DFT results

monoclinic CuMg$_9$O$_{10}$ (space group C2/m, No. 12) by r2SCAN+U (remark: not an altermagnet) → transport spin polarization for the optimal current direction 0.00 %, maximum altermagnetic spin splitting 0.00 eV, average altermagnetic spin splitting 0.000 eV